Computed values

1. monoclinic V3K2Te6 (C2/m): r²SCAN+rVV10 unit cell volume 662.2 Å³, number of atoms in the cell 22
2. zircon-type scandium vanadate (I41/amd): DFT-r2SCAN unit cell volume (Z = 4) 281.0 Å³, volume per atom 11.71 Å³
3. trigonal Ti6Al2N9H2 (P-3m1): DFT-r2SCAN unit cell volume 180.7 Å³, number of formula units Z 1
4. monoclinic MnLuLa2O6 (P21/c): DFT-PBE conventional cell volume 273.4 Å³, number of formula units Z 2
5. KAlBr4 (Pnna): DFT-r2SCAN unit-cell volume (Z = 4) 824.4 Å³
6. kagome-staircase nickel orthovanadate: HSEsol cell volume 536.6 Å³, number of formula units Z 4
7. orthorhombic InSbO3 (Pnma): r²SCANh cell volume V (Z = 4) 267.0 Å³
8. tetradymite-type Sb2Te2Se: r²SCAN+rVV10 cell volume V (hexagonal axes, Z = 3) 465.8 Å³
9. monoclinic AsSb (C2/m): r²SCAN+rVV10 unit cell volume (8 atoms) 210.3 Å³
10. tetragonal Ni8V (I4/mmm): PET-OMat-S (machine-learned potential) unit cell volume (Z = 2) 196.2 Å³
11. rhombohedral sodium bismuth titanate (R3): DFT-PBEsol unit cell volume (hexagonal axes) 348.8 Å³, number of atoms in the cell 30
12. cubic Ta6Ba4O19 (I23): DFT-r2SCAN cell volume (58 atoms) 889.7 Å³
13. hexagonal BeIr3B2 (P63/mmc): DFT-r2SCAN conventional cell volume (Z = 2) 128.5 Å³, volume per atom 10.71 Å³
14. BAl4N2As3 (I-4m2): DFT-r2SCAN volume of the unit cell 305.7 Å³, number of atoms in the cell 20
15. GeRuO4 (P21/m): DFT-r2SCAN cell volume V (Z = 4) 238.8 Å³
16. orthorhombic LiNa7O4 (Imm2): HISS cell volume 363.1 Å³, number of atoms in the cell 24
17. rhombohedral CaNTe3 (R-3): PBE+D3(BJ) volume of the unit cell (hexagonal axes, Z = 6) 831.9 Å³, volume per atom 27.73 Å³
18. zircon-type bismuth vanadate: PBEsol+U cell volume V 347.9 Å³, number of atoms in the cell 24
19. tetragonal AlCo2Mo (P4/mmm): EAM (force field) (remark: doubtful: it relaxed to a cell whose proportions differ from the given one's by over 8%) conventional cell volume 54.47 Å³, number of formula units Z 1
20. monoclinic Fe2Li2Sb3O12 (P2): DFT-r2SCAN unit cell volume (19 atoms) 208.2 Å³
21. monoclinic FeSb8B7F64 (Cm): r²SCAN+rVV10 cell volume V 2045 Å³, number of atoms in the cell 160
22. rhombohedral V7Nb6 (R-3m): PET-OMat-S (machine-learned potential) unit cell volume (hexagonal axes, 39 atoms) 621.6 Å³
23. zinc-blende cadmium sulfide (F-43m): DFT (LDA) volume of the unit cell (Z = 4) 195.2 Å³, volume per atom 24.40 Å³
24. ilmenite-type lithium metaarsenate: r²SCAN+rVV10 volume of the conventional unit cell (hexagonal axes) 280.5 Å³, number of atoms in the cell 30